Computed values

Task: estimate the r2SCAN+U+rVV10 result for Fe2InI6Cl2 (P1).
Answer: intralayer electron effective mass 3.1 m_e, electron density-of-states effective mass 5.9 m_e, CB effective density of states at 300 K 3.6e+20 per cm³, spacing of the two lowest conduction bands in the spin channel of the CBM 0.05 eV, hole effective mass 1.5 m_e and m_h* (∥ layers) 1.0 m_e

Q: What does r2SCAN give for Pt3In8Ga (Pm-3m)?
A: The V_zz at the In nucleus is 5.72 ×10²¹ V/m², the η of the EFG at In is 0.00, the absolute value of eQV_zz/h at the indium nucleus is 107 MHz, the frequency of the uppermost In NQR line is 17.8 MHz and the V_zz at the Ga nucleus is 0.00 ×10²¹ V/m².

Q: What does r2SCAN+D3(BJ) give for HfSnS3Se (Cm)?
A: The calculated lowest direct band-gap energy E_dir is 0.721 eV.

Q: What does r2SCAN+rVV10 give for Sn2SeS3 (Pm)?
A: The bulk modulus is 34 GPa.

Q: What does r2SCAN+rVV10 with HSE06 band edges give for Co on In's site in BiInS3 (P21/m)?
A: The double acceptor level (1-/2-) above E_v is 1.81 eV and the double acceptor level (1-/2-) below E_c is 0.16 eV.

Q: What does PBEsol give for TaWRe2P4 (Fmm2)?
A: The lowest zone-center optical phonon frequency (negative if imaginary) is 86.84 1/cm.

Q: What does r2SCAN+rVV10 give for Pm-3m BaMoO3(100) on I-4 Zr3Te(100)?
A: The work of separation W_sep is 3.13 J/m², the closest atomic contact across the interface is 2.10 Å and the work function of the film minus that of the substrate is -0.0233 eV.

Q: What does r2SCAN give for Sc2Mn3Co (Cmcm)?
A: The ρ_calc is 5.54 g cm⁻³, the signed distance to the hull of all other phases (positive above) is 33 meV per atom, the E_coh per atom is 3.90 eV atom⁻¹ and the total density of states (TDOS) at E_F is 0.65 per eV per atom.

Q: What does r2SCAN+U give for Na2BaCoV2O8 (P-3)?
A: The shear modulus is 34.0 GPa, the elastic modulus is 89.3 GPa, the Poisson ratio is 0.31, the ρ_calc is 4.21 g cm⁻³, the bulk modulus −V(∂P/∂V) is 79.1 GPa and the universal elastic anisotropy index is 0.30.

Task: estimate the EAM (force field) result for MoPt4Ni3 (I4/mmm) (at 1.5 GPa).
Answer: volume 13.3 Å³ per atom

Q: What does r2SCAN+U give for EuH2 (Pnma)?
A: The average spin moment per Eu atom including induced moments is 6.99 Bohr magnetons.

Q: What does r2SCAN give for Na4Al3Ge3O12Br (P-43n) (for T = 600 K)?
A: The ω at 50% κ_ph accumulation (100 nm grains) is 44 1/cm and the ω at 90% κ_ph accumulation (100 nm grains) is 151 1/cm.

Q: What does r2SCAN give for ScV6Sn4 (R-3m) (remark: With all its spins parallel, the crystal lies 40 meV per spin above this order in r2SCAN, which is far more than in the model. So its spins don't follow the model, and none of these values can be relied on)?
A: The Curie–Weiss temperature is 2020 K.

Task: estimate the r2SCAN result for Ba2Pt6GeSi (C2/m).
Answer: mean atoms-in-molecules (AIM) charge on Ba 1.38 e, mean atoms-in-molecules (AIM) charge on Pt -0.74 e, mean atoms-in-molecules (AIM) charge on Ge 0.44 e and mean atoms-in-molecules (AIM) charge on Si 1.27 e

Q: What does r2SCAN + SOC give for hole carriers in Hf2ZrGeO8 (I-42m)?
A: The max. power factor/τ (T = 300 K) is 22 ×10¹⁰ W/(m K² s), the max. power factor/τ (T = 600 K) is 41 ×10¹⁰ W/(m K² s) and the max. power factor/τ (T = 900 K) is 44 ×10¹⁰ W/(m K² s).

Q: What does HISS give for a (010)-oriented surface of Ga3Al2P4Sb (Cm) (3.9 Å thin film) (remark: doubtful: it includes the strain energy of another functional's geometry)?
A: The specific surface energy is 0.68 J/m².